- N4YZr3 (space group C2/m): r2SCAN, quasi-harmonic to first order, at constant pressure, with the electrons' part, if any r2SCAN-calculated heat capacity Cp at 300 K 164.0 J/(mol K)